Calculated properties

Formula & Space group & Case & Theory & Remark & Energy of defect formation with the Fermi level at the gap centre [eV] \\
\hline
Na2Cu4S3 & No. 12 & copper-site magnesium, site 4i at 0.48 0 0.62, in the growth that favours it most & r²SCAN with HSE06 band edges & further charges may be stable & 1.40 \\
normal spinel magnesium aluminate & - & antisite magnesium on the aluminum sublattice, in the growth that favours it most & r²SCAN with HSE06 band edges & further charges may be stable & -0.20 \\
ZnIn2Te3Se & P1 & Zn vacancy, in the growth that favours it most & r²SCAN+rVV10 with HSE06 band edges & further charges may be stable & 0.89 \\
Li3HoSb2 & No. 164 & antimony-site tin, in the growth that favours it most & r²SCAN with HSE06 band edges & further charges may be stable & 0.06 \\
BaCaZnP2 & No. 36 & phosphorus-site oxygen, site 4a at 0 0.45 0.51, in the growth that favours it most & r²SCAN+rVV10 with HSE06 band edges & - & 1.58 \\
CsRb2CdH5 & I4/mcm & Cd vacancy, in equilibrium with the phases into which the crystal would decompose & r²SCAN with HSE06 band edges & - & 1.38 \\
NdCuS2 & P21/c & Cu on Nd's site, in the growth that favours it most & r²SCAN with HSE06 band edges & - & 1.10 \\
BiMg2O2(PO4) & No. 62 & magnesium-site aluminum, site 4c at 0.4 0.25 0.19, in the growth that favours it most & r²SCAN with HSE06 band edges & further charges may be stable & 0.66 \\
SrGe2P2 & No. 105 & germanium vacancy, site 4e at 0.33 0.5 0.37, in the growth that favours it most & r²SCAN with HSE06 band edges & further charges may be stable & 1.27 \\
Ag2HgGeSeS3 & Cm & S vacancy, site 4b at 0.37 0.28 0.25, in the growth that favours it most & r²SCAN with HSE06 band edges & further charges may be stable & 1.16 \\
K2Ca6Si4O15 & P2/c & Ca on K's site, in the growth that favours it most & r²SCAN with HSE06 band edges & further charges may be stable & -0.40 \\
InTe & R3m & F on Te's site, site 3a at 0 0 0.49, in the growth that favours it most & r²SCAN+rVV10 with HSE06 band edges & - & 1.13 \\
Ca4LaO(BO3)3 & Cm & La on Ca's site, site 4b at 0.13 0.32 0.34, in the growth that favours it most & r²SCAN with HSE06 band edges & further charges may be stable & -0.66 \\
AgZnInTe3 & No. 8 & antisite zinc on the indium sublattice, in the growth that favours it most & r²SCAN+rVV10 with HSE06 band edges & - & -0.05 \\
Bi6WO12 & No. 148 & interstitial hydrogen, in the growth that favours it most & r²SCAN+rVV10 with HSE06 band edges & - & 0.37 \\
orthorhombic perovskite lanthanum indate & - & lanthanum-site magnesium, in the growth that favours it most & r²SCAN with HSE06 band edges & - & 1.24 \\
alpha-gallium oxide & No. 167 & gallium-site magnesium, in the growth that favours it most & r²SCAN with HSE06 band edges & - & 0.92 \\
ordered ZnSe0.5S0.5 & No. 115 & selenium-site nitrogen, in the growth that favours it most & r²SCAN with HSE06 band edges & - & 1.55 \\
AgIn5Se8 & No. 111 & interstitial selenium, in the growth that favours it most & r²SCAN+rVV10 with HSE06 band edges & further charges may be stable & 1.32 \\
RbGe3As3 & No. 62 & arsenic-site nitrogen, site 4c at 0.12 0.25 0.42, in the growth that favours it most & r²SCAN+rVV10 with HSE06 band edges & - & 1.74 \\
Y2S3 (yttrium sulfide) & No. 62 & yttrium-site hafnium, site 4c at 0.01 0.25 0.19, in the growth that favours it most & r²SCAN with HSE06 band edges & - & -0.63 \\
ordered Hf0.75Zr0.25O2 & No. 1 & hafnium-site aluminum, site 1a at 0 0 0, in the growth that favours it most & r²SCAN with HSE06 band edges & further charges may be stable & 0.98 \\
RhGeTe3 & No. 148 & tellurium-site arsenic, in the growth that favours it most & r²SCAN+rVV10 with HSE06 band edges & - & 0.89 \\
CoBO3 & No. 167 & oxygen-site nitrogen, in equilibrium with the phases into which the crystal would decompose & r²SCAN with HSE06 band edges & - & 3.74 \\
ordered AgInSe1.5S0.5 & No. 5 & indium-site tin, in the growth that favours it most & r²SCAN+rVV10 with HSE06 band edges & - & 0.25 \\
Zn2SnSiP4 & I-4 & Al on Sn's site, in the growth that favours it most & r²SCAN with HSE06 band edges & - & -0.06 \\
orthorhombic lanthanum gallate & - & oxygen-site fluorine, site 8d at 0.23 0.54 0.73, in the growth that favours it most & r²SCAN with HSE06 band edges & further charges may be stable & 0.13 \\
Ge(SO3)2 & P21/c & Si on Ge's site, in the growth that favours it most & r²SCAN with HSE06 band edges & further charges may be stable & 0.62 \\
LaYTe3 & No. 63 & lanthanum vacancy, in the growth that favours it most & r²SCAN+rVV10 with HSE06 band edges & further charges may be stable & 1.95 \\
TlCd(NO2)3 & R3 & interstitial O, in equilibrium with the phases into which the crystal would decompose & r²SCAN with HSE06 band edges & - & 1.49 \\
2H-molybdenum diselenide & - & interstitial hydrogen, in the growth that favours it most & r²SCAN+rVV10 with HSE06 band edges & - & 1.63 \\
ordered Cd0.5Zn0.5S & No. 33 & sulfur-site nitrogen, site 4a at 0.07 0.61 0.64, in the growth that favours it most & r²SCAN with HSE06 band edges & further charges may be stable & 2.52 \\